When Ti$_5$S$_4$ (110) in I4/m, No. 87 (13.2 Å thick) is calculated with DFT-r2SCAN, the average nearest-neighbor distance is 2.458 angstrom, the geometric slab thickness excluding atomic radii is 10.91 angstrom and the minimum atomic pair distance r$_{min}$ is 2.437 angstrom.
When a (110) film of InGaAs2 (about 8 Å thick, with Sb for the outermost As) is calculated with HISS+SOC, the valence band maximum below the vacuum level is 4.95 eV.
We ran vdW-DF-C09 on Ba2CN2I2 in C2/m and found that its E$_{form}$ is -1.61 eV atom⁻¹.
When Ag2AuGeTe4 in I-42m is calculated with r2SCAN+rVV10, the ħω_p is 2.86 eV, the rms electron group velocity at E$_F$ is 4.48 ×10⁵ m/s, the product of resistivity and mean free path is 29.0 ×10⁻¹⁶ Ω m², the smallest intraband plasma frequency is 2.76 eV, the ω$_p$,max is 2.90 eV and the electrical resistivity times electron mean free path (ρ·λ) for transport along the best axis is 27.5 ×10⁻¹⁶ Ω m².
We ran DFT-HSE06 on NbTaSe in P4/nmm, No. 129 and found that its calculated bandgap is 0.00 eV.
We ran DFT-r2SCAN on Cu$_3$Ca$_4$Si in Pmm2, No. 25 and found that its C$_{44}$ is 26.3 GPa, its C$_{55}$ is 18.9 GPa and its C$_{66}$ is 21.8 GPa.
When YbNa$_3$Br$_6$ in C2, No. 5 is calculated with r2SCAN+rVV10, the mean Bader effective charge Q$_B$ of Na is 0.87 e, the mean Bader effective charge Q$_B$ of Yb is 1.95 e and the mean Bader effective charge Q$_B$ of Br is -0.76 e.
We ran DFT-r2SCAN on NaRuF6 in R-3 and found that its V$_{zz}$(Na) is -0.24 ×10²¹ V/m², its η$_Q$(Na) is 0.00, its magnitude of C$_Q$(Na) is 0.606 MHz, its highest zero-field quadrupole resonance frequency of the Na nuclei is 0.303 MHz, its V$_{zz}$(Ru) is -0.45 ×10²¹ V/m² and its η$_Q$(Ru) is 0.03.